Calculated properties

* VSn2 in P6222: PBEsol+DMFT electronic heat capacity coefficient γ 18.138 mJ/(mol K²)